{"compound": "trirutile-type Al2TeO6", "method": "r²SCAN shifted to the HSE06 gap", "refractive index at 589 nm (across c)": 1.84, "refractive index at 589 nm (along c)": 1.91}
{"compound": "AuMgRbS2", "space_group": "Cmme, No. 67", "method": "r²SCAN+rVV10 shifted to the HSE06 gap", "refractive index at 589 nm (along a)": 2.33, "refractive index at 589 nm (along b)": 2.23, "refractive index at 589 nm (along c)": 2.34}
{"compound": "PdZnKCl6", "space_group": "C2, No. 5", "method": "r²SCAN+rVV10 shifted to the HSE06 gap", "refractive index at 589 nm (along b)": 1.95, "refractive index at 589 nm (at 25° from a)": 1.96, "refractive index at 589 nm (at 22° from c)": 2.10}
{"compound": "NpCs5S6", "space_group": "C2/m, No. 12", "method": "r²SCAN+rVV10 shifted to the HSE06 gap", "refractive index at 589 nm (at 33° from a)": 2.55, "refractive index at 589 nm (along b)": 2.55, "refractive index at 589 nm (at 53° from c)": 2.62}
{"compound": "BaNi3(CO3)4", "space_group": "R32", "method": "r²SCAN+U shifted to the HSE06 gap", "refractive index at 589 nm (across c)": 1.85, "refractive index at 589 nm (along c)": 1.66}
{"compound": "NpPdHg2O6", "space_group": "C2/m, No. 12", "method": "r²SCAN shifted to the HSE06 gap", "refractive index at 589 nm (at 13° from a)": 2.54, "refractive index at 589 nm (along b)": 2.68, "refractive index at 589 nm (at 35° from c)": 2.87}
{"compound": "CoK2Cl4", "space_group": "P21/m, No. 11", "method": "r²SCAN+U+rVV10 shifted to the HSE06 gap", "refractive index at 589 nm (along b)": 1.64, "refractive index at 589 nm (at 53° from a)": 1.65, "refractive index at 589 nm (at 34° from c)": 1.65}
{"compound": "NbO5As", "space_group": "P4/n, No. 85", "method": "r²SCAN shifted to the HSE06 gap", "refractive index at 589 nm (across c)": 1.99, "refractive index at 589 nm (along c)": 2.08}
{"compound": "MgMn5TiP6O24", "space_group": "P1, No. 1", "method": "r²SCAN+U shifted to the HSE06 gap", "refractive index at 589 nm (at 27° from b)": 1.79, "refractive index at 589 nm (at 17° from a)": 1.89, "refractive index at 589 nm (at 34° from c)": 1.90}
{"compound": "HfRb2I5Br", "space_group": "I4mm, No. 107", "method": "r²SCAN+rVV10 shifted to the HSE06 gap", "refractive index at 589 nm (across c)": 2.18, "refractive index at 589 nm (along c)": 2.15}
{"compound": "Sn2Ca5Te2", "space_group": "Cmce, No. 64", "method": "r²SCAN+rVV10 shifted to the HSE06 gap", "refractive index at 589 nm (along a)": 3.96, "refractive index at 589 nm (along b)": 3.66, "refractive index at 589 nm (along c)": 3.89}
{"compound": "VZrCa2O6", "space_group": "C2/m, No. 12", "method": "r²SCAN+U shifted to the HSE06 gap", "refractive index at 589 nm (at 23° from b)": 2.14, "refractive index at 589 nm (at 31° from c)": 2.15, "refractive index at 589 nm (at 56° from a)": 2.24}
{"compound": "Pu2GaCsCl8", "space_group": "P2/m, No. 10", "method": "r²SCAN+rVV10 shifted to the HSE06 gap", "refractive index at 589 nm (at 34° from c)": 1.83, "refractive index at 589 nm (along b)": 1.84, "refractive index at 589 nm (at 35° from a)": 1.85}
{"compound": "NbScSi2O8", "space_group": "I-4m2, No. 119", "method": "r²SCAN shifted to the HSE06 gap", "refractive index at 589 nm (across c)": 2.02, "refractive index at 589 nm (along c)": 2.09}
{"compound": "PdAg6F8", "space_group": "P-31m, No. 162", "method": "r²SCAN shifted to the HSE06 gap", "refractive index at 589 nm (across c)": 1.96, "refractive index at 589 nm (along c)": 1.97}
{"compound": "ZrGeSeS3", "space_group": "Cmc21, No. 36", "method": "r²SCAN+rVV10 shifted to the HSE06 gap", "refractive index at 589 nm (along a)": 3.77, "refractive index at 589 nm (along b)": 2.89, "refractive index at 589 nm (along c)": 3.47}